We ran r2SCAN on Fe2NiCu (P4mm) and found that its absorption of a small sphere in water (400 to 700 nm) is 16 μm²/μm³ and its absorption of a small sphere in water (700 to 1350 nm) is 4.5 μm²/μm³. When Ag1 Ba2 In3 Sn4 (P-4m2) is calculated with r2SCAN, the colour CIELAB (L*) is 80, the colour CIELAB (a*) is 2, the colour CIELAB (b*) is -2 and the colour CIELAB (C*) is 2.